cubic ZnSe(110) covered by tetragonal MnIr(110) by r²SCAN+rVV10 (remark: this method failed a lab check: work of separation) -> work of separation 1.99 J/m²
hexagonal CdS(0001)B covered by hexagonal MoS2(0001), coincidence cell 2 by r²SCAN+rVV10 -> work of separation 0.398 J/m², shortest distance across 2.57 Å, interface dipole -0.349 eV
cubic TaN(100) covered by orthorhombic BaAg2(121) by r²SCAN+rVV10 -> work of separation 1.21 J/m², shortest distance across 2.39 Å, contact potential -0.431 eV
B1 MgO(100) covered by hexagonal Ru(10-10) by r²SCAN+rVV10 (remark: this method failed a lab check: work of separation) -> work of separation 1.10 J/m²
Fm-3m Al(111) on P-3m1 NiTe2(0001) by r²SCAN+rVV10 -> work of separation 0.971 J/m², shortest distance across 2.78 Å, contact potential -0.539 eV
hexagonal NbN(10-10) covered by tetragonal TaO2(100) by r²SCAN+rVV10 -> work of separation 2.43 J/m², shortest distance across 2.04 Å, contact potential -1.41 eV
tetragonal MgF2(100) covered by rhombohedral LiNbO3(11-20) by r²SCAN+rVV10 -> work of separation 2.03 J/m², shortest distance across 1.84 Å, interface dipole -0.457 eV
Pd(111)/HfO2(210) (polar orthorhombic hafnia type) interface by r²SCAN+rVV10 (remark: this method failed a lab check: a work of adhesion's change between two substrates) -> work of separation 1.49 J/m², work of adhesion (at most twice the metal's surface energy) 1.49 J/m², contact angle 102 degrees